First-principles data

According to r²SCAN+rVV10, Be₃ZnSe₄ (space group P6₃mc, No. 186) has a unit cell volume of 293.4 Å³ and a number of formula units Z of 2.

At the GGA-PBEsol level, Ni₂PtCoSi₄ (space group Pm, No. 6) shows a unit cell volume of 100.0 Å³, a number of formula units Z of 1 and a volume per atom of 12.51 Å³.

At the r²SCAN+rVV10 level, Ba₂OCl₂ (space group Ibam, No. 72) shows a unit cell volume (20 atoms) of 568.0 Å³ and a volume per atom of 28.40 Å³.

At the r²SCAN level, SrS₂ (space group C2/c, No. 15) shows a unit cell volume (12 atoms) of 308.2 Å³ and a volume per atom of 25.68 Å³.

According to r²SCAN+rVV10, LiSbS₂ (space group Cc, No. 9) has a unit cell volume of 337.8 Å³ and a number of atoms in the cell of 16.

According to r²SCAN, CuK₂F₄ (space group I4/mmm, No. 139) has a unit cell volume (14 atoms) of 213.6 Å³.

At the r²SCAN level, MoSrO₄ (space group P2₁/c, No. 14) shows a unit cell volume (24 atoms) of 373.1 Å³.

According to r²SCAN+rVV10, ZrLa₂CaSe₆ (space group Pnnm, No. 58) has a unit cell volume of 1037 Å³, a number of atoms in the cell of 40 and a volume per atom of 25.93 Å³.